First-principles data

Task: estimate the vdW-DF3-opt2 result for Al2Ti2Se4S3 (P-3m1).
Answer: net magnetic moment 0.00 μB/formula unit

Q: What does rVV10 give for VSnSe$_{4}$ (C2/m, no. 12) (remark: other calculations of this phase find no net moment)?
A: The net magnetic moment is 1.08 μB/formula unit.

Q: What does r²SCAN give for Na$_{4}$U$_{3}$NpN$_{8}$ (R-3m, no. 166)?
A: The net magnetic moment is 5.00 μB/formula unit.

Q: What does r²SCAN give for YMn2C2 (P-3m1)?
A: The net magnetic moment is 0.00 μB/formula unit.

Task: estimate the r²SCAN result for Li2ThN2 (P-3m1).
Answer: net magnetic moment 0.00 μB/formula unit

Q: What does LDA give for KRuF$_{6}$ (potassium hexafluororuthenate(V)) (R-3, no. 148) (remark: other calculations of this phase find no net moment)?
A: The net magnetic moment is 3.00 μB/formula unit.

Q: What does TM give for BaEu$_{2}$Cu$_{6}$Al$_{3}$ (C2/m, no. 12) (remark: another spin order may be lower)?
A: The net magnetic moment is 14.11 μB/formula unit.

Q: What does optB88-vdW give for BaIrPtO$_{6}$ (P312, no. 149) (remark: other calculations of this phase find no net moment)?
A: The net magnetic moment is 2.62 μB/formula unit.

Task: estimate the r²SCAN result for Ti6Ga2C (Fm-3m).
Answer: net magnetic moment 2.89 μB/formula unit

Task: estimate the GGA-PBE result for MgNi$_{2}$Cl$_{6}$ (Fdd2, no. 43).
Answer: net magnetic moment 0.00 μB/formula unit

Task: estimate the GGA-PBE result for Cr$_{3}$Be (Pm-3n, no. 223).
Answer: net magnetic moment 0.00 μB/formula unit

Q: What does r2SCAN+rVV10 give for CsGaBi (P4/nmm, no. 129)?
A: The net magnetic moment is 0.00 μB/formula unit.